Computed values

formula  space group  functional  calculated band gap [eV]
Ba₅SnCl₅  C2/m  r2SCAN+rVV10  0.00
ordered Ga₀.₂₅Al₀.₇₅Sb  R3m  HSE06  1.28